InAlN2 in I-42d, Si on Al's site, in equilibrium with the phases into which the crystal would decompose | r2SCAN with HSE06 band edges | formation energy in the +1 charge state with the Fermi level at the valence band maximum: -2.27 eV | formation energy in the 0 charge state with the Fermi level at the valence band maximum: 0.24 eV
ZrVI₆ in P3̄1m, trigonal, pressurized to 8 GPa | mBJ (remark: not the ground state) | maximum atom-resolved spin moment: 2.097 Bohr magnetons
Cu2In2TeS3 in C2 | r2SCAN | abs(CQ) for In: 26.9 MHz | highest zero-field quadrupole resonance frequency of the In nuclei: 4.14 MHz | electric field gradient (EFG) Vzz at tellurium nuclei: -28.4 ×10²¹ V/m² | Te-site field-gradient asymmetry parameter: 0.42
K₃Ag₂NiF₉ in P3̄m1, trigonal | r2SCAN+U | spin polarization ratio at the Fermi level: -100 %